Computed values

NiCaBN in P4/nmm by r2SCAN with the coupling to phonons => linear specific heat coefficient at the r2SCAN level 1.53 mJ/(mol K²)
Rh6Sn5Bi in P-6 by r2SCAN with the coupling to phonons => linear specific heat coefficient at the r2SCAN level 11.16 mJ/(mol K²)
SnGaSr in P-6m2 by r2SCAN with the coupling to phonons => linear specific heat coefficient at the r2SCAN level 2.78 mJ/(mol K²)
NbTiAs in Pnma by r2SCAN with the coupling to phonons => linear specific heat coefficient at the r2SCAN level 4.71 mJ/(mol K²)
Ni2SmB2C in I4/mmm, #139 by r2SCAN with the coupling to phonons => linear specific heat coefficient at the r2SCAN level 8.21 mJ/(mol K²)
NbSi in Cmcm by r2SCAN with the coupling to phonons => linear specific heat coefficient at the r2SCAN level 4.49 mJ/(mol K²)
InPtSc in P-62m by r2SCAN with the coupling to phonons => linear specific heat coefficient at the r2SCAN level 10.07 mJ/(mol K²)
Sn<sub>5</sub>CaSr<sub>2</sub> in Cmcm by r2SCAN with the coupling to phonons => linear specific heat coefficient at the r2SCAN level 10.29 mJ/(mol K²)
TaTiN in P3m1 by r2SCAN with the coupling to phonons => linear specific heat coefficient at the r2SCAN level 2.14 mJ/(mol K²)